Simulation summary

crystal; system; functional; μ_e (best axis, full e–ph matrix elements) [cm2/V·s]; n-type weighted mobility μ_n(m_d*/m_0)^(3/2) [cm2/V·s]; electron momentum relaxation time [fs]; magnitude of the thermoelectric power α for electron doping of 10¹⁸ cm⁻³ within that model [μV/K]; electron density-of-states effective mass (HSE06) [m0]
kotoite-type cadmium orthoborate; carriers: electrons; PBEsol, with HSE06's band energies; 80; 18; 17; 330; 0.39